r2SCAN with independent particles and HSE06's gap gives Na<sub>4</sub>GaAlTa<sub>2</sub>O<sub>10</sub> (space group #26) (gap: HSE06, wavelength: 1550, thickness: 500) a polarization-dependent absorption edge shift of 1.05 eV, an α(1550 nm) of 0.00 per μm, a theoretical maximum solar cell efficiency for a film 500 nm thick of 0.0 %, an electronic contribution to the relative permittivity at the independent-particle level of 3.47 and an Abbe number V<sub>d</sub> of 29.4.